We ran r²SCAN on an arsenic dopant on a germanium site in amorphous GeO2 (mean over sites) (remark: the same calculation in HSE06 failed its lab check; a learned potential made the glass) and found that its (+1/0) level relative to the valence band maximum is 2.93 eV, its (0/-1) level relative to the valence band maximum is 2.13 eV and its (+1/-1) level relative to the valence band maximum is 2.53 eV. When Li on Zn's site in Sr2ZnPdO5 [Cmc21] is calculated with HSE06 (remark: further charges may be stable), the (+1/-1) level relative to the valence band maximum is 0.76 eV and the (+1/-1) level's depth below the conduction band minimum is 1.15 eV. We ran r2SCAN with HSE06 band edges on hydrogen in an interstitial position in Sr2BiV3O11 [#2] and found that its (+1/0) level relative to the valence band maximum is 2.81 eV, its (+1/0) level's depth below the conduction band minimum is 1.24 eV, its (0/-1) level relative to the valence band maximum is 3.82 eV and its (0/-1) level's depth below the conduction band minimum is 0.22 eV. When Te on Cd's site in Mg3CdTe4 [P-4m2] is calculated with r2SCAN+rVV10 with HSE06 band edges, the (-1/-2) level relative to the valence band maximum is 1.72 eV and the (-1/-2) level's depth below the conduction band minimum is 1.05 eV. We ran HSE06 on a fluorine dopant on an oxygen site in orthorhombic scandium molybdate (site 8d at 0.17 0.36 0.2) and found that its (+1/0) level relative to the valence band maximum is 4.01 eV and its (+1/0) level's depth below the conduction band minimum is 1.13 eV. When Li on Ca's site in Ca2BiVO6 [Cmc21] is calculated with r2SCAN with HSE06 band edges (remark: further charges may be stable), the (+1/-1) level relative to the valence band maximum is 0.53 eV and the (+1/-1) level's depth below the conduction band minimum is 3.67 eV. When a fluorine dopant on a tellurium site in CuAlTeSe [#9] is calculated with HSE06, the (+1/-1) level relative to the valence band maximum is 1.38 eV and the (+1/-1) level's depth below the conduction band minimum is 0.78 eV. When F vacancy in La(CO3)F [P-62m] is calculated with HSE06 (remark: The perfect crystal gains by a distortion that a defect or a carrier set off in another calculation, so it is probably unstable at 0 K, and these numbers are for the undistorted form; From another starting structure this defect rearranged the whole cell, so a lower form exists, its energies are upper limits, and its levels may be wrong), the (+1/0) level relative to the valence band maximum is 4.95 eV, the (+1/0) level's depth below the conduction band minimum is 1.89 eV, the (0/-1) level relative to the valence band maximum is 5.86 eV and the (0/-1) level's depth below the conduction band minimum is 0.98 eV.